First-principles data

[diffusion Monte Carlo on cohesion (with LDA's fixed nodes)] Y2O2(O2) (C2/m): cohesive energy E_coh from diffusion quantum Monte Carlo = 6.59 eV/atom
[r2SCAN+rVV10] lithium platinum bromide Li2PtBr6 (P-31m): formation energy from the elements = -1.0 eV/atom
[HSE06 with spin–orbit coupling] Y2SiO5 (Pnma), electrons: peak τ-scaled power factor σS²/τ at 300 K under the constraint abs(S) ≥ 100 μV K⁻¹ = 2.9 ×10¹⁰ W/(m K² s)
[r2SCAN+rVV10] C6H13N3O2S (P-1): formation energy from the elements = -0.3 eV/atom
[r2SCAN with spin–orbit coupling] chromium tantalum fluoride CrTa2F12 (P-1): magnetic anisotropy constant K = 0.46 MJ/m³, magnetocrystalline anisotropy (MCA) = 0.58 meV per magnetic atom, anisotropy field = 5.0 T, magnetic hardness parameter √(K/(μ₀M_s²)) = 3.31, theoretical maximum energy product = 10 kJ/m³, spin magnetization μ₀M = 0.23 T
[r2SCAN with HSE06 band edges] aluminium molybdate (Pbcn), native Al interstitial, in the growth limit that most favours this defect (remark: further charges may be stable): ΔE_f(q = +3) with the Fermi energy at the VBM = -4.82 eV, ΔE_f(q = +2) with the Fermi energy at the VBM = -2.88 eV, ΔE_f(q = +1) with the Fermi energy at the VBM = 1.03 eV, ΔE_f(q = 0) with the Fermi energy at the VBM = 4.80 eV
[r2SCAN+U] cesium silver plutonium chloride CsAgPuCl6 (P-31c): minimum Pu–Cl interatomic distance = 2.62 angstrom, minimum Ag–Cl interatomic distance = 2.75 angstrom, minimum Cs–Cl interatomic distance = 3.49 angstrom
[hybrid DFT (HSE06)] baddeleyite-type hafnium(IV) oxide, substitutional Sn on the Hf site neighboring a native O interstitial (remark: the host may rearrange around Sn_Hf–O_i(-4)): M_tot (q = -4) = 0 Bohr magnetons
[hybrid DFT (HSE06)] MoGaOCl4 (C2) (remark: doubtful: it includes the strain energy of another functional's geometry): formation energy from the elements = -1.1 eV/atom
[DFT (r2SCAN)] Ti-Zn compound TiZn3 (P63/mmc): N(E) within ~0.2 eV of E_F = 0.459 states/eV per atom
[PBE0] alpha-quartz silicon(IV) oxide (P3221), substitutional Ge on the Si site neighboring substitutional N on the O site: pairing energy for Ge_Si (q = 0) + N_O (q = 0) ⇌ (Ge_Si–N_O) (q = 0) (energy cost of separating the pair) = 0.31 eV
[r2SCAN with spin–orbit coupling] ordered CuAlTe1.5S0.5 (C2), n-type carriers: absolute Seebeck coefficient S(T = 300 K) at doping level N = 1e+18 cm⁻³ = -314 μV/K, absolute Seebeck coefficient S(T = 300 K) at doping level N = 1e+19 cm⁻³ = -139 μV/K, absolute Seebeck coefficient S(T = 300 K) at doping level N = 1e+20 cm⁻³ = -60 μV/K
[DFT (LDA)] ordered Hf0.5Zr0.5TiAs (I4mm), under 2.5 GPa pressure: cell volume per atom = 16 Å3/atom
[DFT (r2SCAN)] Hf-Ta-Zn compound HfTaZn4 (F-43m): reflectance at a wavelength of 450 nm = 44 %, reflectance at a wavelength of 550 nm = 49 %, reflectance at a wavelength of 633 nm = 52 %, reflectance at a wavelength of 650 nm = 53 %
[r2SCAN+rVV10] glassy Ta0.58Ga0.42Ox (remark: a learned potential made the glass; this method failed its lab check; its conductivities tend to be low): AF thermal conductivity at 100 K = 0.357 W/mK, AF thermal conductivity at 150 K = 0.477 W/mK, AF thermal conductivity at 200 K = 0.562 W/mK, AF thermal conductivity at 250 K = 0.625 W/mK, AF thermal conductivity at 400 K = 0.734 W/mK, AF thermal conductivity at 500 K = 0.771 W/mK
[PET-OMat-S (machine-learned potential)] potassium actinium iron hydride KAcFeH6 (P3m1) (remark: without LO-TO splitting): highest Γ-point phonon frequency = 1629 cm⁻¹
[DFT (r2SCAN)] Sc-Pt-Al compound ScPt2Al (Fm-3m): reflectance at a wavelength of 450 nm = 28 %, reflectance at a wavelength of 550 nm = 50 %, reflectance at a wavelength of 633 nm = 77 %, reflectance at a wavelength of 650 nm = 80 %
[PBE0] beta-Ga2O3 (C2/m), Hf on Ga's site next to Ti on Ga's site: pairing energy for Hf_Ga (q = +1) + Ti_Ga (q = +1) ⇌ (Hf_Ga–Ti_Ga) (q = +2) (energy cost of separating the pair) = -0.30 eV, pairing energy for Hf_Ga (q = +1) + Ti_Ga (q = 0) ⇌ (Hf_Ga–Ti_Ga) (q = +1) (energy cost of separating the pair) = 0.08 eV
[r2SCAN+U] KNiAsO4 (R-3): potassium 3p occupation number per atom = 6.0, centre of gravity of the occupied K 3p states with respect to the top of the valence band = -11.65 eV, nickel 3d occupation number per atom = 8.2, centre of gravity of the occupied Ni 3d states with respect to the top of the valence band = -2.20 eV, arsenic 4s occupation number per atom = 0.5, centre of gravity of the occupied As 4s states with respect to the top of the valence band = -8.65 eV
[r2SCAN+rVV10] hatchite (TlAgPbAs2S5): formation energy from the elements = -0.3 eV/atom
[r2SCAN+rVV10] CsTeSe3 (P21/c): density ρ = 4.92 g cm⁻³, decomposition energy ΔE_d (compound minus competing phases) = -19 meV per atom, cohesive energy (E_coh) = 2.84 eV/atom
[DFT (r2SCAN)] Ti-Ga-Sn compound TiGaSn (P4/mmm): density ρ = 6.41 g cm⁻³, decomposition energy ΔE_d (compound minus competing phases) = 91 meV per atom, cohesive energy (E_coh) = 3.88 eV/atom, DOS at E_F = 0.56 per eV per atom
[hybrid DFT (HSE06)] rutile plumbic oxide: theoretical band gap in the presence of spin-orbit coupling = 0.05 eV [experiment: optical gap 1.7 eV (β)]
[DFT (r2SCAN)] strontium silver arsenide SrAgAs (P63/mmc): K_0 = 55 GPa
[r2SCAN+U+rVV10] gadolinium copper oxide Gd3CuO6 (R-3): K_0 = 132 GPa
[vdW-DF-C09] ordered Hf0.5Zr0.5O2 (I-4m2), +1.5% (001) biaxial strain, out-of-plane dimension fixed: strain energy = 8.853 meV per atom, direction-averaged in-plane stress σ_ip (positive for tension) = 6.416 GPa
[DFT (r2SCAN)] Ba4N2HBr (R-3m), (0001)-plane biaxial strain: -0.75%: cell volume per atom = 26 Å3/atom
[hybrid DFT (HSE06)] glassy silicon-nitrogen-oxygen (40 at.% Si, 40 at.% N and 20 at.% O), substitutional La on the Si site, site-averaged (remark: this method failed its lab check in oxides; a learned potential made the glass): (0/−) charge transition level above the VBM = 0.86 eV, (0/−) charge transition level below the CBM = 3.83 eV
[r2SCAN with spin–orbit coupling] ordered BeSnAs1.5P0.5 (C2), n-type carriers (remark: The undoped crystal's own electrons and holes change the coefficient by 10 μV/K or more up to 10¹⁸ per cm³ at 900 K, and the second set's often at heavier doping and lower temperature too. Those values hang on the gap, and on giving electrons and holes the same relaxation time. r2SCAN usually makes a gap too narrow. HSE06 gives these bands a gap of 1.26 eV): peak τ-scaled power factor σS²/τ at 300 K under the constraint abs(S) ≥ 100 μV K⁻¹ = 6.7 ×10¹⁰ W/(m K² s), peak τ-scaled power factor σS²/τ at 600 K under the constraint abs(S) ≥ 100 μV K⁻¹ = 39 ×10¹⁰ W/(m K² s)
[r2SCAN+rVV10] Sr2CaCd2Sb2F4 (I4/mmm): cell volume per atom = 21 Å3/atom
[r2SCAN+U] Ca2MnAlO5 (Ima2), neutral O vacancy, site 8c at 0.01 0.75 0.24, O-rich: formation energy = 3.6 eV
[DFT (r2SCAN)] Sc-Ni-Ru-Sn compound ScNiRuSn (F-43m): reflection dip wavelength λ_dip = 400 nm, reflectivity at the bottom of the spectral dip = 36 %